DFT results

Compound & Symmetry & Method & Remark & Result \\
\hline
rhombohedral LiSr$_{2}$Rh$_{3}$ & R$\bar{3}$m & PBEsol & - & unit cell volume (hexagonal axes, Z = 3) 339.3 Å³; volume per atom 18.85 Å³ \\
rhombohedral CdSbSe$_{3}$ & R$\bar{3}$ & HSE06+D3(BJ) & - & unit cell volume (hexagonal axes) 782.2 Å³; number of atoms in the cell 30 \\
C11b NbSi$_{2}$ & - & LDA & - & unit cell volume 85.51 Å³; number of atoms in the cell 6 \\
Fe2Ni & P-3m1 & r2SCAN & - & unit cell volume 34.38 Å³; number of formula units Z 1 \\
monoclinic Bi$_{2}$TiO$_{5}$ & P2$_{1}$ & r2SCAN & - & cell volume V (Z = 6) 663.8 Å³; volume per atom 13.83 Å³ \\
orthorhombic CdZn$_{3}$Te$_{4}$ & Pmm2 & HSE06 & - & volume of the unit cell 243.7 Å³; number of formula units Z 1 \\
orthorhombic MnCoPtAu & Pmmm & PBEsol & not the ground state & conventional cell volume 111.0 Å³; number of formula units Z 2; volume per atom 13.87 Å³ \\
orthorhombic Sn$_{5}$Zn$_{2}$Se$_{3}$Te$_{4}$ & Imm2 & PET-OMAD-S (machine-learned potential) & - & cell volume V 743.1 Å³; number of formula units Z 2; volume per atom 26.54 Å³ \\
Mg15SnTe16 & I-43m & r2SCAN & - & unit cell volume 2206 Å³; number of atoms in the cell 64 \\
tetragonal Mo$_{5}$Al$_{3}$ & I4/mcm & LDA & - & unit cell volume 471.8 Å³; number of formula units Z 4 \\
trigonal RbY$_{2}$AsS$_{2}$ & P$\bar{3}$m1 & r2SCAN+rVV10 & - & conventional cell volume 157.4 Å³; number of formula units Z 1; volume per atom 26.24 Å³ \\
orthorhombic Cd$_{2}$ZnSe$_{3}$ & Imm2 & PBEsol & - & cell volume V (12 atoms) 313.7 Å³; volume per atom 26.14 Å³ \\